First-principles data

| compound | symmetry | method | adsorption energy of whole H2 in r2SCAN [eV] |
|---|---|---|---|
| ZrSc2(100) surface | C2/m | r²SCAN | -0.20 |
| Ti4GeN3(10-10) surface | P63/mmc | r²SCAN | -0.23 |